Calculated properties

Fr2N2O5 in Ima2, no. 46 / DFT-HSE06 / computed Eg (direct) 4.29 eV / computed SOC-corrected band gap 4.24 eV / computed minimum direct band gap with spin-orbit coupling 4.29 eV
V6WAl2 in P-31m / DFT-r2SCAN / magnitude of the V spin magnetic moment with spin-orbit coupling 0.50 μB
Pt2Al in Pmma, +3% biaxial strain in the (001) plane / WC / mean density of states in a window of roughly ±0.4 eV centred on EF 0.281 states/eV per atom
Ag2RhLa6C in P2_1/c, no. 14 / DFT-r2SCAN / mean La Bader volume 27.6 Å3 / mean Rh Bader volume 30.6 Å3 / mean Ag Bader volume 38.5 Å3 / mean C Bader volume 19.0 Å3
SiC in P4_2/mnm, no. 136, biaxial ε∥ = +0.8%, (001) plane / r2SCANh / computed minimum vertical band gap 4.109 eV; vs expt.: unstrained SiC (cubic, F-43m): smallest direct gap 6.0 eV (300 K)
ordered PbZr0.5Ti0.5O3 in P4mm, no. 99 / DFT-r2SCAN / highest linear electro-optical (Pockels) coefficient 28.5 pm/V / maximum electro-optic figure of merit n³r 389 pm/V / highest n³r normalized by the relative permittivity in the field direction 6.05 pm/V
Pb2Pd, (100) surface slab, t ≈ 14 Å, outermost Pb atoms replaced with Sn / TM / computed band gap 0.00 eV
IrEuSi3 in I4mm, no. 107 / DFT-r2SCAN / EFG tensor eigenvalue Vzz for Eu 4.34 ×10²¹ V/m² / electric field gradient asymmetry η at the europium nucleus 0.00 / magnitude of CQ(Eu) 94.9 MHz / highest-frequency Eu NQR line 28.5 MHz